Ni(100)–single-layer MoS2 interface by r2SCAN+rVV10 -> unrelaxed W_sep 1.91 J/m², out-of-plane spacing between the 2D layer and the electrode 1.95 Å, work function Φ of the contact 5.06 eV, vacuum level with the sheet relative to that without it -0.112 eV
TaN(110)–single-layer BiOBr interface by r2SCAN+rVV10 (remark: the sheet didn't stay whole) -> unrelaxed W_sep 2.71 J/m², out-of-plane spacing between the 2D layer and the electrode 2.49 Å, work function Φ of the contact 4.36 eV, vacuum level with the sheet relative to that without it 0.681 eV
HfSiS–single-layer HfSe2 interface by r2SCAN+rVV10 -> unrelaxed W_sep 0.266 J/m², out-of-plane spacing between the 2D layer and the electrode 3.332 Å, work function Φ of the contact 4.715 eV, vacuum level with the sheet relative to that without it 0.300 eV
monolayer antimonene on RuAl(110) by r2SCAN+rVV10 (remark: the sheet didn't stay whole) -> unrelaxed W_sep 2.49 J/m², out-of-plane spacing between the 2D layer and the electrode 2.37 Å, work function Φ of the contact 4.88 eV, vacuum level with the sheet relative to that without it -0.549 eV
Sb(0001)–single-layer MoSSe (Se side down) interface by r2SCAN+rVV10 -> unrelaxed W_sep 0.256 J/m², out-of-plane spacing between the 2D layer and the electrode 3.544 Å, work function Φ of the contact 4.190 eV, vacuum level with the sheet relative to that without it 0.720 eV
Co(0001)–single-layer WSSe (Se side down) interface by r2SCAN+rVV10 -> unrelaxed W_sep 0.955 J/m², out-of-plane spacing between the 2D layer and the electrode 2.47 Å, work function Φ of the contact 5.14 eV, vacuum level with the sheet relative to that without it -0.271 eV
Ag(111)–single-layer Sb2Te3 interface by r2SCAN+rVV10 -> unrelaxed W_sep 0.833 J/m², out-of-plane spacing between the 2D layer and the electrode 2.638 Å, work function Φ of the contact 4.601 eV, vacuum level with the sheet relative to that without it -0.355 eV
monolayer PdS2 on TaC(100) by r2SCAN+rVV10 -> unrelaxed W_sep 1.14 J/m², out-of-plane spacing between the 2D layer and the electrode 2.64 Å, work function Φ of the contact 3.65 eV, vacuum level with the sheet relative to that without it 0.819 eV
In(101)–single-layer BiOI interface by r2SCAN+rVV10 -> unrelaxed W_sep 0.314 J/m², out-of-plane spacing between the 2D layer and the electrode 3.53 Å, work function Φ of the contact 3.95 eV, vacuum level with the sheet relative to that without it 0.406 eV
Sc(0001)–single-layer SnO interface by r2SCAN+rVV10 -> unrelaxed W_sep 1.40 J/m², out-of-plane spacing between the 2D layer and the electrode 2.66 Å, work function Φ of the contact 3.73 eV, vacuum level with the sheet relative to that without it 0.141 eV
Pd(100)–single-layer InSe interface by r2SCAN+rVV10 -> unrelaxed W_sep 1.38 J/m², out-of-plane spacing between the 2D layer and the electrode 2.12 Å, work function Φ of the contact 5.15 eV, vacuum level with the sheet relative to that without it -0.410 eV
W(110)–single-layer SnO interface by r2SCAN+rVV10 (remark: the sheet didn't stay whole) -> unrelaxed W_sep 1.81 J/m², out-of-plane spacing between the 2D layer and the electrode 2.58 Å, work function Φ of the contact 5.00 eV, vacuum level with the sheet relative to that without it -1.01 eV
monolayer SnS on Ir(110) by r2SCAN+rVV10 (remark: the sheet didn't stay whole) -> unrelaxed W_sep 3.705 J/m², out-of-plane spacing between the 2D layer and the electrode 1.727 Å, work function Φ of the contact 4.943 eV, vacuum level with the sheet relative to that without it -1.012 eV